| formula | symmetry | method | result |
|---|---|---|---|
| IrCs₃H₆ | Fm3̄m | r2SCAN meta-GGA | E above hull 0.0 meV per atom; cohesive energy Ec 2.76 eV/atom; density 5.27 g/cm3; energy of formation including the spin-orbit interaction -0.442 eV/atom |
| CuInSi2P4 | I-42m | HSE06+D3 | magnetic moment per atom 0.00 Bohr magnetons per atom |
| La₂S₂Te | Immm | r2SCAN meta-GGA | formation enthalpy -2.29 eV/atom |
| Pb₂TeO₅ | C2/c | r2SCAN meta-GGA | elastic stiffness C46 0.3 GPa |
| Rb₃BP₂ | C2/c | r2SCAN+rVV10 | P rms displacement from equilibrium along a, ⟨u_a²⟩^(1/2), at 298 K 0.144 Å; root-mean-square displacement of phosphorus atoms along b at 298 K 0.174 Å; rms vibrational amplitude of phosphorus in the c direction at 298 K 0.141 Å |
| Na₆Si₂S₇ | C2/c | r2SCAN shifted to the HSE06 gap | direct absorption onset at α = 1 μm⁻¹ 4.60 eV; computed absorption threshold measured from the band-gap energy 0.33 eV; direct absorption onset at α = 10 μm⁻¹ 4.92 eV; coefficient of direct absorption for 589 nm light 0.00 per μm; ideal solar conversion efficiency of a 0.5 micron thick PV cell without phonon-assisted absorption 0.0 % |
| SnPt₂Y | Cmcm | r2SCAN meta-GGA | ωp 3.85 eV; Fermi-surface rms average of vF 6.10 ×10⁵ m/s; λ × ρ0 21.4 ×10⁻¹⁶ Ω m²; plasma frequency along the direction where it is lowest 3.01 eV; maximum plasma energy ħω_p 5.02 eV; resistivity–mean free path product along the best axis 13.2 ×10⁻¹⁶ Ω m² |
| InPdAu₂ | F4̄3m | r2SCAN meta-GGA | R at λ = 450 nm 33 %; R at λ = 550 nm 52 %; R at λ = 633 nm 80 %; R at λ = 650 nm 87 % |